Computed values

orthorhombic Sr₄ZnCd (Cmmm) | vdW-DF3-opt1 | mean atomic volume: 36.4 A^3/atom
Bi₂O₁.₈₇₅S₁.₁₂₅ (P2₁/c), disordered solid solution | r2SCAN (remark: The cell didn't keep the structure that is given, since its atoms moved up to 2.2 Å from their sites, so its values are those of a distorted form) | mean atomic volume: 21.5 A^3/atom
W11Ru (Immm) | GFN1-xTB (tight binding) | mean atomic volume: 16.9 A^3/atom
monoclinic Ba₃SrZn₂O₆ (C2) | MACE-MPA-0 (machine-learned potential) | mean atomic volume: 17.6 A^3/atom
monoclinic Sr₅MgO₆ (C2/m) | rigid-ion Morse (force field) | mean atomic volume: 15.8 A^3/atom
Ni3Au3Pd2 (C222) | HISS | mean atomic volume: 15.1 A^3/atom
tetragonal CuYTe₂ (I4̄2d) | HSE06 | mean atomic volume: 33.7 A^3/atom
hexagonal Sn₂ZnN (P6₃/mmc) | r2SCAN+SOC | mean atomic volume: 17.9 A^3/atom